NaMoTl2F6 (Fm-3m), under biaxial strain of +2% in the (111) plane, other dimensions fixed
functional: PBEsol+DMFT
maximum long-time d-shell magnetic moment in the paramagnetic phase: 2.864 μB
largest instantaneous d-electron local moment: 2.959 μB

ScAl2B28 (P1)
functional: r²SCAN
hole effective mass at 5° from [1−1−1]: 1.2 mₑ
hole effective mass at 18° from [110]: 2.4 mₑ
hole effective mass at 8° from [101]: 4.8 mₑ

BaUTiO6 (P21/c), (011) surface, ending in Ba over O, O and TiO, from the bulk band edges
functional: HSE06
CBM depth below vacuum: 2.46 eV

Zr6FeGa2 (P-62m)
functional: r²SCAN
shear modulus G: 50 GPa
Young modulus: 130 GPa

rhombohedral Bi2Te3 (R-3m)
functional: r2SCAN+rVV10 and r2SCAN
electron polaron coupling constant α: 0.300
binding energy of the electron polaron: 4.3 meV
polaron mass for electrons: 0.13 mₑ
Fröhlich coupling constant α for holes: 0.350
binding energy of the hole polaron: 5.1 meV
polaron effective mass m_p* (holes): 0.19 mₑ

antifluorite diberyllium carbide, temperature: 300 K
functional: r²SCAN
cutoff frequency for 50% of the phonon heat transport: 380 1/cm
cutoff frequency for 90% of the phonon heat transport: 604 1/cm

SrIn2NpBr8 (P2/m)
functional: r2SCAN+rVV10
volume per atom: 37.3 A^3/atom

BaRu2O7 (Ama2)
functional: HSE06
calculated smallest direct gap: 0.52 eV

AgSeF5 (Cc), valence-band holes
functional: r2SCAN with spin–orbit coupling
remark: The holes are so heavy that they may hop rather than move in bands, which the calculation assumes
thermopower at 900 K for a doping level of 1e+18 cm⁻³: 842 uV/K
thermopower at 900 K for a doping level of 1e+19 cm⁻³: 644 uV/K
thermopower at 900 K for a doping level of 1e+20 cm⁻³: 445 uV/K
thermopower at 900 K for a doping level of 1e+21 cm⁻³: 244 uV/K

CaCuO2 (Cmmm), 4 GPa
functional: r²SCAN
density of states within about 0.2 eV of the Fermi energy: 0.269 states/eV per atom

NbWB (Cmcm)
functional: r²SCAN
4d orbital population per Nb atom (occupied states): 4.2
centroid of the occupied Nb 4d PDOS (E_F = 0): -3.27 eV
5d orbital population per W atom (occupied states): 4.8
centroid of the occupied W 5d PDOS (E_F = 0): -2.85 eV
2p orbital population per B atom (occupied states): 2.5
centroid of the occupied B 2p PDOS (E_F = 0): -4.50 eV

HfTiB4 (P6/mmm)
functional: r²SCAN
free-carrier plasma frequency: 4.2 eV
rms Fermi velocity: 0.74 ×10⁶ m/s
total density of states at E_F (spin up + spin down): 0.11 per eV per atom
electron-phonon coupling parameter λ_ep: 0.12
transport electron-phonon coupling constant: 0.13
energy below which phonons contribute 50% of the transport coupling constant λ_tr: 40 meV